r2SCAN run on Zr2InC MAX phase (P63/mmc) finished: smallest unscreened plasma frequency for any polarisation direction = 1.81 eV, highest Drude plasma frequency along any direction = 4.51 eV, a-axis plasma frequency = 4.51 eV, b-axis plasma energy ħω_p = 4.51 eV, intraband plasma frequency for c-axis polarisation = 1.81 eV, square root of the Fermi-surface average of v_F² = 6.33 10⁵ m/s